DFT results

1. B19 MoRh: PBEsol+DMFT γel 4.062 mJ/(mol K²)
2. orthorhombic B2 V1 W1 [Amm2]: PBEsol+DMFT γel 5.088 mJ/(mol K²)
3. tetragonal Ge4 Hf1 Ni2 V1 [P4mm]: PBEsol+DMFT γel 26.920 mJ/(mol K²)
4. tetragonal Au6 Ni1 Pd1 [I4/mmm]: PBEsol+DMFT γel 13.136 mJ/(mol K²)
5. alpha-VIr [Cmmm]: PBEsol+DMFT γel 4.664 mJ/(mol K²)
6. tetragonal Ag3 Ni2 [I4/mmm]: PBEsol+DMFT γel 25.445 mJ/(mol K²)
7. trigonal Hf1 P2 Pd2 [P-3m1]: PBEsol+DMFT γel 7.580 mJ/(mol K²)
8. L12 ZrRh3: PBEsol+DMFT γel 8.948 mJ/(mol K²)
9. tetragonal ordered IrCoSi0.5Ge0.5 [P4mm], 1 + 1 superlattice: PBEsol+DMFT γel 12.174 mJ/(mol K²)
10. tetragonal Al5 Ni3 Pt2 (110) surface [P4/mmm], 6.3 Å film: PBEsol+DMFT γel 13.12 mJ/(mol K²)
11. trigonal Co3 Pt2 [P-3m1], +1.5% biaxial strain in the (0001) plane, other dimensions held: PBEsol+DMFT γel 99.05 mJ/(mol K²)
12. tetragonal Cr1 Ir5 V4 (110) surface [P4/mmm], 7.6 Å film: PBEsol+DMFT γel 48.03 mJ/(mol K²)